Simulation summary

Compound	Space group	Case	Theory	Remark	Result
cubic CdO	#221	holes	r²SCAN + SOC	The undoped crystal's own electrons and holes change the coefficient by 10 μV/K or more up to 10²¹ per cm³ at 300 K, up to 10²¹ at 600 K and up to 10²¹ at 900 K, and the second set's often at heavier doping and lower temperature too. Those values hang on the overlap, and on giving electrons and holes the same relaxation time. r2SCAN can close a real gap. HSE06 gives these bands no gap	Seebeck coefficient at 600 K (doping 1e+18 per cm³) 11 μV/K; Seebeck coefficient at 600 K (doping 1e+19 per cm³) 12 μV/K; Seebeck coefficient at 600 K (doping 1e+20 per cm³) 23 μV/K; Seebeck coefficient at 600 K (doping 1e+21 per cm³) 81 μV/K
monoclinic GaAl$_3$N$_4$	#6	conduction-band electrons	HSE06 + SOC	-	Seebeck coefficient at 600 K (doping 1e+18 per cm³) -424 μV/K; Seebeck coefficient at 600 K (doping 1e+19 per cm³) -232 μV/K; Seebeck coefficient at 600 K (doping 1e+20 per cm³) -80 μV/K
Mg2ScNbN4	P2/m	holes	HSE06 + SOC	-	Seebeck coefficient at 600 K (doping 1e+18 per cm³) 641 μV/K; Seebeck coefficient at 600 K (doping 1e+19 per cm³) 444 μV/K; Seebeck coefficient at 600 K (doping 1e+20 per cm³) 264 μV/K; Seebeck coefficient at 600 K (doping 1e+21 per cm³) 123 μV/K
x-Ca$_2$SiO$_4$	-	conduction-band electrons	HSE06 + SOC	-	Seebeck coefficient at 600 K (doping 1e+18 per cm³) -495 μV/K; Seebeck coefficient at 600 K (doping 1e+19 per cm³) -299 μV/K; Seebeck coefficient at 600 K (doping 1e+20 per cm³) -127 μV/K